Computed values

RhTe₂S₆ (space group C2/m)
functional: r2SCAN+rVV10
orbital-resolved DOS at EF for Rh 4d (eV⁻¹ per Rh atom): 0.18
orbital-resolved DOS at EF for Te 5s (eV⁻¹ per Te atom): 0.080
orbital-resolved DOS at EF for Te 5p (eV⁻¹ per Te atom): 0.030
orbital-resolved DOS at EF for S 3p (eV⁻¹ per S atom): 0.17

BaAgCu₂F₈ (space group I4̄)
functional: r2SCAN+U
orbital-resolved DOS at EF for Ag 4d (eV⁻¹ per Ag atom): 1.50
orbital-resolved DOS at EF for Ba 5d (eV⁻¹ per Ba atom): 0.011
orbital-resolved DOS at EF for Cu 3d (eV⁻¹ per Cu atom): 0.34
orbital-resolved DOS at EF for F 2p (eV⁻¹ per F atom): 0.24

PdZr₂S₄ (space group Fd3̄m)
functional: DFT-r2SCAN
orbital-resolved DOS at EF for Pd 4d (eV⁻¹ per Pd atom): 0.28
orbital-resolved DOS at EF for Zr 4d (eV⁻¹ per Zr atom): 0.18
orbital-resolved DOS at EF for S 3p (eV⁻¹ per S atom): 0.058

ZrTa₂Mn₉ (space group R3̄m)
functional: DFT-r2SCAN
orbital-resolved DOS at EF for Zr 4d (eV⁻¹ per Zr atom): 0.59
orbital-resolved DOS at EF for Ta 5d (eV⁻¹ per Ta atom): 0.77
orbital-resolved DOS at EF for Mn 3d (eV⁻¹ per Mn atom): 0.47

Mg₆MnPt₅ (space group Immm)
functional: DFT-r2SCAN
orbital-resolved DOS at EF for Mn 3d (eV⁻¹ per Mn atom): 0.33
orbital-resolved DOS at EF for Pt 5d (eV⁻¹ per Pt atom): 0.11

Ni₅Pt₂Cu (space group I4/mmm)
functional: DFT-r2SCAN
orbital-resolved DOS at EF for Ni 3d (eV⁻¹ per Ni atom): 1.29
orbital-resolved DOS at EF for Pt 5d (eV⁻¹ per Pt atom): 0.80
orbital-resolved DOS at EF for Cu 3d (eV⁻¹ per Cu atom): 0.27

Li₂NpZr₂S₆ (space group C2/m)
functional: DFT-r2SCAN
orbital-resolved DOS at EF for Np 6d (eV⁻¹ per Np atom): 0.53
orbital-resolved DOS at EF for Np 5f (eV⁻¹ per Np atom): 0.15
orbital-resolved DOS at EF for Zr 4d (eV⁻¹ per Zr atom): 1.09
orbital-resolved DOS at EF for S 3p (eV⁻¹ per S atom): 0.095

SrCaPd₂Zn₂ (space group P3̄m1)
functional: DFT-r2SCAN
orbital-resolved DOS at EF for Sr 4d (eV⁻¹ per Sr atom): 0.40
orbital-resolved DOS at EF for Ca 3d (eV⁻¹ per Ca atom): 0.30
orbital-resolved DOS at EF for Pd 4d (eV⁻¹ per Pd atom): 0.11
orbital-resolved DOS at EF for Zn 3d (eV⁻¹ per Zn atom): 0.006

La₂Ni₃AuSi₄ (space group P4̄m2)
functional: DFT-r2SCAN
orbital-resolved DOS at EF for La 5d (eV⁻¹ per La atom): 0.58
orbital-resolved DOS at EF for La 4f (eV⁻¹ per La atom): 0.077
orbital-resolved DOS at EF for Ni 3d (eV⁻¹ per Ni atom): 0.46
orbital-resolved DOS at EF for Au 5d (eV⁻¹ per Au atom): 0.14
orbital-resolved DOS at EF for Si 3p (eV⁻¹ per Si atom): 0.32

FeCoNiGa (space group F4̄3m)
functional: DFT-r2SCAN
orbital-resolved DOS at EF for Fe 3d (eV⁻¹ per Fe atom): 0.58
orbital-resolved DOS at EF for Co 3d (eV⁻¹ per Co atom): 0.16
orbital-resolved DOS at EF for Ni 3d (eV⁻¹ per Ni atom): 0.61
orbital-resolved DOS at EF for Ga 4s (eV⁻¹ per Ga atom): 0.041
orbital-resolved DOS at EF for Ga 4p (eV⁻¹ per Ga atom): 0.24

YPd₅Si₂ (space group Immm)
functional: DFT-r2SCAN
orbital-resolved DOS at EF for Y 4d (eV⁻¹ per Y atom): 0.46
orbital-resolved DOS at EF for Pd 4d (eV⁻¹ per Pd atom): 0.27
orbital-resolved DOS at EF for Si 3p (eV⁻¹ per Si atom): 0.40

SrPt4Ga2 (space group P42/mnm)
functional: DFT-r2SCAN
orbital-resolved DOS at EF for Sr 4d (eV⁻¹ per Sr atom): 0.27
orbital-resolved DOS at EF for Pt 5d (eV⁻¹ per Pt atom): 0.33
orbital-resolved DOS at EF for Ga 4s (eV⁻¹ per Ga atom): 0.10
orbital-resolved DOS at EF for Ga 4p (eV⁻¹ per Ga atom): 0.27

ScCu₄Ag (space group F4̄3m)
functional: DFT-r2SCAN
orbital-resolved DOS at EF for Sc 3d (eV⁻¹ per Sc atom): 1.13
orbital-resolved DOS at EF for Cu 3d (eV⁻¹ per Cu atom): 0.18
orbital-resolved DOS at EF for Ag 4d (eV⁻¹ per Ag atom): 0.025

Ca₃ZnIn₁₂ (space group P4/mmm)
functional: DFT-r2SCAN
orbital-resolved DOS at EF for Ca 3d (eV⁻¹ per Ca atom): 0.39
orbital-resolved DOS at EF for Zn 3d (eV⁻¹ per Zn atom): 0.008
orbital-resolved DOS at EF for In 5s (eV⁻¹ per In atom): 0.086
orbital-resolved DOS at EF for In 5p (eV⁻¹ per In atom): 0.30

YNi₄Cu (space group P6̄m2)
functional: DFT-r2SCAN
orbital-resolved DOS at EF for Y 4d (eV⁻¹ per Y atom): 0.30
orbital-resolved DOS at EF for Ni 3d (eV⁻¹ per Ni atom): 0.93
orbital-resolved DOS at EF for Cu 3d (eV⁻¹ per Cu atom): 0.13

Y₄RuPd (space group C2/c)
functional: DFT-r2SCAN
orbital-resolved DOS at EF for Y 4d (eV⁻¹ per Y atom): 0.85
orbital-resolved DOS at EF for Ru 4d (eV⁻¹ per Ru atom): 0.27
orbital-resolved DOS at EF for Pd 4d (eV⁻¹ per Pd atom): 0.13

La₃Mg (space group I4/mmm)
functional: DFT-r2SCAN
orbital-resolved DOS at EF for La 5d (eV⁻¹ per La atom): 1.27
orbital-resolved DOS at EF for La 4f (eV⁻¹ per La atom): 0.11

Y₃Co₂Si₃ (space group Cmcm)
functional: DFT-r2SCAN
orbital-resolved DOS at EF for Y 4d (eV⁻¹ per Y atom): 0.31
orbital-resolved DOS at EF for Co 3d (eV⁻¹ per Co atom): 0.50
orbital-resolved DOS at EF for Si 3p (eV⁻¹ per Si atom): 0.15

Cu₆ZnSn (space group P6̄m2)
functional: DFT-r2SCAN
orbital-resolved DOS at EF for Cu 3d (eV⁻¹ per Cu atom): 0.097
orbital-resolved DOS at EF for Zn 3d (eV⁻¹ per Zn atom): 0.006
orbital-resolved DOS at EF for Sn 5s (eV⁻¹ per Sn atom): 0.077
orbital-resolved DOS at EF for Sn 5p (eV⁻¹ per Sn atom): 0.40

Ca2Fe3Al9 (space group C2/c)
functional: DFT-r2SCAN
orbital-resolved DOS at EF for Ca 3d (eV⁻¹ per Ca atom): 0.39
orbital-resolved DOS at EF for Fe 3d (eV⁻¹ per Fe atom): 1.08
orbital-resolved DOS at EF for Al 3p (eV⁻¹ per Al atom): 0.21

Au6Sn2Bi (space group C2/c)
functional: DFT-r2SCAN
orbital-resolved DOS at EF for Au 5d (eV⁻¹ per Au atom): 0.086
orbital-resolved DOS at EF for Sn 5s (eV⁻¹ per Sn atom): 0.083
orbital-resolved DOS at EF for Sn 5p (eV⁻¹ per Sn atom): 0.48
orbital-resolved DOS at EF for Bi 6s (eV⁻¹ per Bi atom): 0.027
orbital-resolved DOS at EF for Bi 6p (eV⁻¹ per Bi atom): 0.55

Mg₅Au₂Sn₂ (space group Cmce)
functional: DFT-r2SCAN
orbital-resolved DOS at EF for Au 5d (eV⁻¹ per Au atom): 0.032
orbital-resolved DOS at EF for Sn 5s (eV⁻¹ per Sn atom): 0.039
orbital-resolved DOS at EF for Sn 5p (eV⁻¹ per Sn atom): 0.64

TlCuHg2F8 (space group P-1)
functional: r2SCAN+U
orbital-resolved DOS at EF for Tl 6s (eV⁻¹ per Tl atom): 0.33
orbital-resolved DOS at EF for Tl 6p (eV⁻¹ per Tl atom): 0.015
orbital-resolved DOS at EF for Cu 3d (eV⁻¹ per Cu atom): 0.006
orbital-resolved DOS at EF for Hg 5d (eV⁻¹ per Hg atom): 0.002
orbital-resolved DOS at EF for F 2p (eV⁻¹ per F atom): 0.027

SrIn3Bi3 (space group P21/m)
functional: r2SCAN+rVV10
orbital-resolved DOS at EF for Sr 4d (eV⁻¹ per Sr atom): 0.28
orbital-resolved DOS at EF for In 5s (eV⁻¹ per In atom): 0.13
orbital-resolved DOS at EF for In 5p (eV⁻¹ per In atom): 0.25
orbital-resolved DOS at EF for Bi 6s (eV⁻¹ per Bi atom): 0.046
orbital-resolved DOS at EF for Bi 6p (eV⁻¹ per Bi atom): 0.40